Computed values

With r2SCAN, we obtain for MgCrIn5 intermetallic [P4/mmm] an unscreened free-carrier plasma energy ħω_p of 5.56 eV, a lowest of the three principal unscreened plasma energies of 5.40 eV, a lowest plasmon excitation energy of 11.58 eV, a Q_LSP (−ε′/ε″) at 633 nm of 0.73, a solar absorptance of an opaque sample of 24 % and a visible light transmittance of a 10 nm film of 16 %.

With r²SCAN+rVV10, we obtain for Mg5Bi2 intermetallic [C2/c] an unscreened free-carrier plasma energy ħω_p of 3.67 eV, a lowest of the three principal unscreened plasma energies of 2.52 eV, a lowest plasmon excitation energy of 12.77 eV, a Q_LSP (−ε′/ε″) at 633 nm of 0.25, a solar absorptance of an opaque sample of 33 % and a visible light transmittance of a 10 nm film of 16 %.

With r2SCAN, we obtain for calcium iridium silicide (CaIr3Si2) [P6/mmm] an unscreened free-carrier plasma energy ħω_p of 6.38 eV, a lowest of the three principal unscreened plasma energies of 3.52 eV, a lowest plasmon excitation energy of 19.25 eV, a Q_LSP (−ε′/ε″) at 633 nm of 0.50 and a solar absorptance of an opaque sample of 36 %.

Calculations on Fe2Co2Pt3 [Cmmm] with r2SCAN yield an unscreened free-carrier plasma energy ħω_p of 5.35 eV, a lowest of the three principal unscreened plasma energies of 4.57 eV, a Q_LSP (−ε′/ε″) at 633 nm of 0.15, a solar absorptance of an opaque sample of 35 %, a visible light transmittance of a 10 nm film of 15 % and a bandwidth of hyperbolic dispersion of 0.00 eV.

Calculations on ZrRhPdGa intermetallic [F-43m] with r2SCAN yield an unscreened free-carrier plasma energy ħω_p of 4.18 eV, a lowest plasmon excitation energy of 13.95 eV, a solar absorptance of an opaque sample of 48 %, a visible light transmittance of a 10 nm film of 34 % and a ⟨ε2^inter⟩ (800–2500 nm) of 30.

Calculations on LaRu2Ga3 [Cmcm] with r2SCAN yield an unscreened free-carrier plasma energy ħω_p of 3.44 eV, a lowest of the three principal unscreened plasma energies of 3.05 eV, a lowest plasmon excitation energy of 15.20 eV, a Q_LSP (−ε′/ε″) at 633 nm of 0.36, a solar absorptance of an opaque sample of 41 % and a visible light transmittance of a 10 nm film of 34 %.

Calculations on Ti4C2SbAs [P-6m2] with r2SCAN yield an unscreened free-carrier plasma energy ħω_p of 3.77 eV, a lowest of the three principal unscreened plasma energies of 2.60 eV, a lowest plasmon excitation energy of 19.86 eV, a Q_LSP (−ε′/ε″) at 633 nm of 0.07, a solar absorptance of an opaque sample of 44 % and a visible light transmittance of a 10 nm film of 31 %.

Calculations on Ta4VRu3 intermetallic [Pmmm] with r2SCAN yield an unscreened free-carrier plasma energy ħω_p of 3.84 eV, a lowest of the three principal unscreened plasma energies of 2.83 eV, a lowest plasmon excitation energy of 16.34 eV, a solar absorptance of an opaque sample of 40 %, a visible light transmittance of a 10 nm film of 15 % and a bandwidth of hyperbolic dispersion of 0.00 eV.

Calculations on Fe4Ni3 intermetallic [P6/mmm] with r2SCAN yield an unscreened free-carrier plasma energy ħω_p of 5.86 eV, a lowest of the three principal unscreened plasma energies of 5.79 eV, a lowest plasmon excitation energy of 9.37 eV, a Q_LSP (−ε′/ε″) at 633 nm of 0.22, a solar absorptance of an opaque sample of 34 % and a visible light transmittance of a 10 nm film of 18 %.

Calculations on LaRh2Sn2 [I4/mmm] with r2SCAN yield an unscreened free-carrier plasma energy ħω_p of 3.69 eV, a lowest of the three principal unscreened plasma energies of 3.09 eV, a lowest plasmon excitation energy of 12.63 eV, a solar absorptance of an opaque sample of 47 %, a visible light transmittance of a 10 nm film of 29 % and a bandwidth of hyperbolic dispersion of 0.00 eV.

With r2SCAN, we obtain for Sr2Pd4Ga3Bi intermetallic [P-4m2] an unscreened free-carrier plasma energy ħω_p of 4.36 eV, a lowest of the three principal unscreened plasma energies of 2.82 eV, a lowest plasmon excitation energy of 11.94 eV, a Q_LSP (−ε′/ε″) at 633 nm of 1.3, a solar absorptance of an opaque sample of 31 % and a visible light transmittance of a 10 nm film of 41 %.

With r2SCAN, we obtain for HfTa3Ga2 intermetallic [Fmm2] an unscreened free-carrier plasma energy ħω_p of 3.67 eV, a lowest of the three principal unscreened plasma energies of 2.82 eV, a lowest plasmon excitation energy of 19.11 eV, a solar absorptance of an opaque sample of 45 %, a visible light transmittance of a 10 nm film of 22 % and a bandwidth of hyperbolic dispersion of 0.00 eV.

With r²SCAN+rVV10, we obtain for Y8AsP3Te3 [R-3m] an unscreened free-carrier plasma energy ħω_p of 2.69 eV, a lowest of the three principal unscreened plasma energies of 1.77 eV, a lowest plasmon excitation energy of 15.89 eV, a solar absorptance of an opaque sample of 61 %, a visible light transmittance of a 10 nm film of 58 % and a bandwidth of hyperbolic dispersion of 0.00 eV.

With r2SCAN, we obtain for Co3Ir intermetallic [P63/mmc] an unscreened free-carrier plasma energy ħω_p of 5.56 eV, a lowest of the three principal unscreened plasma energies of 5.20 eV, a Q_LSP (−ε′/ε″) at 633 nm of 0.09, a solar absorptance of an opaque sample of 33 %, a visible light transmittance of a 10 nm film of 10 % and a ⟨ε2^inter⟩ (800–2500 nm) of 35.

With r2SCAN, we obtain for Zr5Nb [Cmmm] an unscreened free-carrier plasma energy ħω_p of 4.61 eV, a lowest of the three principal unscreened plasma energies of 4.03 eV, a lowest plasmon excitation energy of 16.63 eV, a Q_LSP (−ε′/ε″) at 633 nm of 0.24, a solar absorptance of an opaque sample of 36 % and a visible light transmittance of a 10 nm film of 26 %.